Crystal  Space group  Theory  Volume [Å³ per atom]
ScPt4In3  I4/mmm  r2SCAN meta-GGA  18